First-principles data

r2SCAN gives LaYMn4Ge4 in P4/mmm a shear modulus of elasticity of 54.3 GPa, a Young's modulus of 133 GPa, a Poisson's ratio of 0.23, a mass per unit volume of 6.49 g/cm^3, a bulk modulus (K) of 81.5 GPa and a universal elastic anisotropy index of 0.05.
r2SCAN predicts that Zn2SiO4 in I-42d has a shear modulus of elasticity of 47 GPa and a Young's modulus of 127 GPa.